DFT results

Task: estimate the r2SCAN meta-GGA result for trigonal Rb2Ga2Sb2O7 (space group P-3m1).
Answer: volume of the conventional unit cell 247.7 Å³ and number of atoms in the cell 13

Q: What does DFT (PBE) give for anatase TiO2 (space group I41/amd)?
A: The volume of the unit cell is 140.2 Å³, the number of formula units Z is 4 and the volume per atom is 11.68 Å³.

Q: What does AM05 give for cubic SrSnO3 (space group Pm-3m)?
A: The unit cell volume is 67.53 Å³ and the number of formula units Z is 1.

Task: estimate the r2SCAN meta-GGA result for tetragonal K2GeI6 (space group I4/m).
Answer: cell volume V (Z = 2) 714.5 Å³

Q: What does MACE-MPA-0 (machine-learned potential) give for hexagonal sodium barium phosphide (NaBaP) (space group P-62m)?
A: The cell volume V (9 atoms) is 257.8 Å³.

Task: estimate the HISS+SOC result for hexagonal barium gallium silicide (Ba2Ga3Si) (space group P-6m2).
Answer: unit cell volume (Z = 1) 166.0 Å³

Task: estimate the r2SCAN meta-GGA result for trigonal SrTlO6I (space group P312).
Answer: unit cell volume (9 atoms) 138.0 Å³

Q: What does PET-MAD-S 1.6+D3(BJ) (machine-learned potential) give for tetragonal Cs2CuAuCl2Br4 (space group I4/mmm)?
A: The conventional cell volume is 608.2 Å³, the number of formula units Z is 2 and the volume per atom is 30.41 Å³.

Task: estimate the CHGNet 0.3.0 (machine-learned potential) result for rhombohedral rubidium samarium telluride (RbSmTe2) (space group R-3m).
Answer: unit cell volume (hexagonal axes) 478.1 Å³ and number of atoms in the cell 12

Q: What does r²SCAN+U give for orthorhombic potassium sodium nickel fluoride (KNaNiF5) (space group Pmmm)?
A: The cell volume V (Z = 1) is 118.2 Å³.

Task: estimate the r²SCAN-L result for hexagonal hafnium zirconium platinum nitride (HfZrPtN) (space group P-6m2).
Answer: unit cell volume 125.2 Å³ and number of atoms in the cell 8

Task: estimate the DFT-LDA result for trigonal calcium aluminum carbide (CaAl2C2) (space group P-3m1).
Answer: unit cell volume (Z = 1) 62.64 Å³ and volume per atom 12.53 Å³

Q: What does PET-OMat-S (machine-learned potential) give for monoclinic Sn4AsI5 (space group C2/m)?
A: The unit cell volume is 785.8 Å³, the number of formula units Z is 2 and the volume per atom is 39.29 Å³.

Q: What does PET-MAD-S 1.6 (machine-learned potential) give for periclase (MgO)?
A: The conventional cell volume (8 atoms) is 74.23 Å³.

Task: estimate the r²SCAN+rVV10 result for monoclinic Bi3NbO5Cl4 (space group P21/m).
Answer: cell volume V (Z = 2) 488.0 Å³ and volume per atom 18.77 Å³

Q: What does PBE+D3(BJ) give for rhombohedral Al2NP (space group R3m)?
A: The unit cell volume (hexagonal axes) is 178.4 Å³ and the number of atoms in the cell is 12.

Q: What does revTPSS give for trigonal Ge7Si (space group P3m1)?
A: The unit-cell volume is 181.9 Å³ and the number of formula units Z is 1.

Task: estimate the rev-vdW-DF2 result for PN2F5 (space group P1).
Answer: unit cell volume 132.4 Å³, number of formula units Z 1 and volume per atom 16.55 Å³

Task: estimate the rev-vdW-DF2 result for NbPt4S4Se6 (space group P3m1).
Answer: volume of the conventional unit cell 303.8 Å³ and number of atoms in the cell 15

Task: estimate the rVV10 result for 1T-Sc2CCl2.
Answer: unit-cell volume 91.38 Å³ and number of atoms in the cell 5

Task: estimate the r2SCAN meta-GGA result for rhombohedral gold tin antimonide (Au2SnSb2) (space group R-3m).
Answer: volume of the conventional unit cell (hexagonal axes, Z = 3) 361.1 Å³

Task: estimate the DFT-LDA result for trigonal intermetallic Be2ZnCu3 (space group P-3m1).
Answer: cell volume V (6 atoms) 60.69 Å³ and volume per atom 10.11 Å³

Q: What does DFT (PBE) give for Hf4ZrCoBi9 (space group P4/n)?
A: The unit-cell volume is 766.8 Å³ and the number of formula units Z is 2.

Task: estimate the r2SCAN meta-GGA result for tetragonal zinc titanium nitride (ZnTiN2) (space group P-4m2).
Answer: cell volume 47.64 Å³ and number of formula units Z 1